DFT results

According to HSE06, TlFeCr2O8 [C2/m] has a calculated smallest valence-to-conduction band separation at the same k-point of 2.97 eV and a calculated SOC-corrected band gap of 2.94 eV.
According to r2SCAN with HSE06 band edges, N vacancy in GaAlN2 [P3m1] (site 1b at 1/3 2/3 0.87) has an emission FWHM at room temperature for hole capture in charge state 0 of 0.54 eV.
At the r2SCAN level, tetragonal TaCu₂AgS₄ [P4̄2m] shows a wavenumber of the most intense infrared band of 400 1/cm, an intensity of the strongest IR band of 313 km/mol, a sum of infrared (IR) band intensities of 463 km/mol and a highest infrared-active longitudinal optical mode frequency of 410 1/cm.
At the r2SCAN level, Sc3NiAl3Ge2 [P-62m] shows a Drude plasma frequency of 3.19 eV, a root mean square (RMS) electron velocity on the Fermi surface of 3.94 ×10⁵ m/s, an electrical resistivity times electron MFP of 20.5 ×10⁻¹⁶ Ω m², a lowest plasma frequency ωp of 2.66 eV, a largest principal plasma frequency of 3.42 eV and a ρλ product along the best axis of 17.5 ×10⁻¹⁶ Ω m².
According to r2SCAN, BaAuP [P-6m2] (+0.5% uniaxial strain along [0001]) has an electronic DOS in a window of about ±0.2 eV centered on the Fermi energy of 0.089 states/eV per atom, a strain energy of 0.109 meV per atom and a uniaxial stress (tension positive) of 0.401 GPa.
At the r2SCAN level, monoclinic PtRhLa₂ [P2₁/m] shows a calculated SOC-corrected band gap of 0.00 eV.
At the r2SCAN level, Ti(TeO3)2 [P21/c] shows a cell volume per atom of 15 Å^3/atom.
At the r2SCAN level, tetragonal SnNi₁₂Sb₃ [P4/mmm] shows an avg. Bader charge (Ni) of -0.13 e, an avg. Bader charge (Sn) of 0.56 e and an avg. Bader charge (Sb) of 0.32 e.
At the r2SCAN + SOC level, rhombohedral SnKP [R3m] shows a SOC-corrected r2SCAN band gap of 1.14 eV.
At the PBEsol+D3(BJ) level, NaCl-type InAs shows an electronic DOS in a window of about ±0.4 eV centered on the Fermi energy of 0.538 states/eV per atom.
At the r2SCAN+rVV10 with HSE06 band edges level, orthorhombic BaSi₂O₅(100)/tetragonal MgF₂(100) shows a valence band step from MgF₂ to BaSi₂O₅ of 4.84 eV and a conduction band step from MgF₂ to BaSi₂O₅ of 1.89 eV.
According to r2SCAN+rVV10, cubic Rh(100)/cubic MgO(100) (remark: this method failed a lab check: work of separation) has a work of separation per unit area of 1.08 J m⁻².
According to r2SCAN, cubic NiV₆Sb [Pm3̄] has a colour parameter L* of 84, an a* of 2, a CIE b* of 5 and a chroma (C*ab) of 5.
At the r2SCAN level, rhombohedral In₂ScBiO₆ [R3] shows a number of electrons in occupied 5s states per In atom of 0.6, a centroid of the occupied In 5s PDOS (E_VBM = 0) of -5.42 eV, a number of electrons in occupied 5p states per In atom of 0.7, a centroid of the occupied In 5p PDOS (E_VBM = 0) of -3.69 eV, a number of electrons in occupied 2p states per O atom of 5.0 and a centroid of the occupied O 2p PDOS (E_VBM = 0) of -2.64 eV.
According to r2SCAN, rhombohedral AuCuPdLa [R3m] has a colour parameter L* of 78, an a* of 3, a CIE b* of 6 and a chroma (C*ab) of 6.
At the r2SCAN level, the orthorhombic BiBaO₂Cl(101) surface [Cmcm] (O-terminated, with BaBiCl beneath) shows an energy separation of unfilled surface states below the conduction-band bottom of 0.52 eV and a directionally averaged tensile surface stress of 0.4 N/m.